Simulation summary

r²SCAN predicts that Ag9Ge2O8(NO3) [P1] has an elastic constant C24 of 10.9 GPa, an elastic constant C25 of -1.0 GPa, an elastic constant C26 of -9.7 GPa, an elastic constant C34 of 16.3 GPa, an elastic constant C35 of 0.0 GPa and an elastic constant C36 of -14.7 GPa. r²SCAN predicts that La2IrZn3 [Cm] has an elastic constant C11 of 102 GPa, an elastic constant C12 of 61.8 GPa, an elastic constant C13 of 52.5 GPa, an elastic constant C22 of 125 GPa, an elastic constant C23 of 65.9 GPa and an elastic constant C33 of 89.3 GPa. r2SCAN+U and HSE06 gives NiMnTi2O6 [R3] an elastic constant C15 of 6.5 GPa. r²SCAN predicts that MgZr3N [Cmcm] has an elastic constant C44 of 79.3 GPa, an elastic constant C55 of 73.0 GPa and an elastic constant C66 of 58.2 GPa. r²SCAN predicts that W2Al5 [P4/mbm] has an elastic constant C11 of 272 GPa, an elastic constant C12 of 104 GPa, an elastic constant C13 of 56.0 GPa, an elastic constant C33 of 414 GPa, an elastic constant C44 of 63.3 GPa and an elastic constant C66 of 97.8 GPa. r²SCAN gives La2YGa [Cmcm] an elastic constant C44 of 16.0 GPa, an elastic constant C55 of 28.8 GPa and an elastic constant C66 of 31.7 GPa. r2SCAN+rVV10 predicts that Li2C6H4O8S2·2H2O [P-1] has an elastic constant C45 of -8.6 GPa, an elastic constant C46 of -7.3 GPa and an elastic constant C56 of 6.6 GPa. r²SCAN gives HfVMn [Imma] an elastic constant C11 of 250 GPa, an elastic constant C12 of 46.1 GPa, an elastic constant C13 of 44.1 GPa, an elastic constant C22 of 233 GPa, an elastic constant C23 of 83.4 GPa and an elastic constant C33 of 198 GPa. r2SCAN+U gives CuMgCoO4 [Imma] an elastic constant C44 of 102 GPa, an elastic constant C55 of 105 GPa and an elastic constant C66 of 43.9 GPa. r²SCAN predicts that MgTe6O13 [R-3] has an elastic constant C15 of -6.4 GPa. r²SCAN predicts that VNi4Ir [C2/m] has an elastic constant C11 of 421 GPa, an elastic constant C12 of 171 GPa, an elastic constant C13 of 149 GPa, an elastic constant C22 of 430 GPa, an elastic constant C23 of 133 GPa and an elastic constant C33 of 455 GPa. r2SCAN+U predicts that Ba3NbV2O9 [Cm] has an elastic constant C11 of 297 GPa, an elastic constant C12 of 89.5 GPa, an elastic constant C13 of 84.0 GPa, an elastic constant C22 of 305 GPa, an elastic constant C23 of 76.7 GPa and an elastic constant C33 of 311 GPa. r²SCAN gives Ti3TeO8 [P1] an elastic constant C45 of 5.7 GPa, an elastic constant C46 of 2.5 GPa and an elastic constant C56 of 6.0 GPa. r²SCAN gives Rb2Cr3As3 [Amm2] an elastic constant C44 of 19.0 GPa, an elastic constant C55 of 13.5 GPa and an elastic constant C66 of 14.7 GPa. r²SCAN gives NbVNi6 [Pmm2] an elastic constant C44 of 88.5 GPa, an elastic constant C55 of 74.0 GPa and an elastic constant C66 of 51.2 GPa. r²SCAN predicts that Zr2Pd2AlBi [I-42d] has an elastic constant C11 of 184 GPa, an elastic constant C12 of 90.6 GPa, an elastic constant C13 of 87.9 GPa, an elastic constant C33 of 181 GPa, an elastic constant C44 of 62.3 GPa and an elastic constant C66 of 61.5 GPa. r²SCAN predicts that TmPtAs [P63/mmc] has an elastic constant C11 of 236 GPa, an elastic constant C12 of 161 GPa, an elastic constant C13 of 69.1 GPa, an elastic constant C33 of 153 GPa and an elastic constant C44 of 49.3 GPa. r2SCAN+U predicts that SrV4O10 [P-1] has an elastic constant C24 of 3.1 GPa, an elastic constant C25 of -2.5 GPa, an elastic constant C26 of 15.8 GPa, an elastic constant C34 of 3.3 GPa, an elastic constant C35 of -13.3 GPa and an elastic constant C36 of 1.3 GPa. r2SCAN+rVV10 gives C10H10N2O3 [P-1] an elastic constant C24 of 2.9 GPa, an elastic constant C25 of -2.4 GPa, an elastic constant C26 of 0.2 GPa, an elastic constant C34 of 19.5 GPa, an elastic constant C35 of 7.0 GPa and an elastic constant C36 of 2.0 GPa. r²SCAN predicts that Na6Cu9(PO4)8 [P-1] has an elastic constant C11 of 136 GPa, an elastic constant C12 of 39.5 GPa, an elastic constant C13 of 46.0 GPa, an elastic constant C22 of 92.7 GPa, an elastic constant C23 of 45.0 GPa and an elastic constant C33 of 145 GPa. r2SCAN+rVV10 predicts that BaCdSbF [P4/nmm] has an elastic constant C11 of 98.9 GPa, an elastic constant C12 of 21.0 GPa, an elastic constant C13 of 33.7 GPa, an elastic constant C33 of 50.5 GPa, an elastic constant C44 of 26.2 GPa and an elastic constant C66 of 20.1 GPa. r²SCAN predicts that Y4GeAsSe2 [P2/m] has an elastic constant C46 of 16.8 GPa. r2SCAN+U gives Cu2CoSiO5 [C2/m] an elastic constant C46 of -21.6 GPa. r²SCAN gives Au4Al [I4/m] an elastic constant C11 of 151 GPa, an elastic constant C12 of 108 GPa, an elastic constant C13 of 133 GPa, an elastic constant C33 of 167 GPa, an elastic constant C44 of 35.0 GPa and an elastic constant C66 of 16.5 GPa. r²SCAN predicts that Mg2Ni2Ga3 [C2/m] has an elastic constant C46 of 3.0 GPa. r2SCAN+U predicts that Ni2Fe3V(PO4)6 [R3] has an elastic constant C15 of 0.6 GPa. r2SCAN+rVV10 gives Y4Bi2TeSe [P2/m] an elastic constant C46 of 22.7 GPa. r²SCAN gives Tb3ONSe2 [C2/m] an elastic constant C44 of 57.1 GPa, an elastic constant C55 of 29.0 GPa, an elastic constant C66 of 52.8 GPa, an elastic constant C15 of 11.2 GPa, an elastic constant C25 of 8.1 GPa and an elastic constant C35 of 22.5 GPa. r²SCAN gives TiAuB [Cmcm] an elastic constant C11 of 283 GPa, an elastic constant C12 of 162 GPa, an elastic constant C13 of 141 GPa, an elastic constant C22 of 263 GPa, an elastic constant C23 of 143 GPa and an elastic constant C33 of 362 GPa. r²SCAN predicts that ScNb2Mn9 [C2/m] has an elastic constant C46 of 2.5 GPa. r²SCAN predicts that BaRu3Sn6 [Cmcm] has an elastic constant C44 of 32.6 GPa, an elastic constant C55 of 46.6 GPa and an elastic constant C66 of 15.4 GPa. r²SCAN predicts that Zr2NiSi [Amm2] has an elastic constant C44 of 77.6 GPa, an elastic constant C55 of 82.3 GPa and an elastic constant C66 of 109 GPa.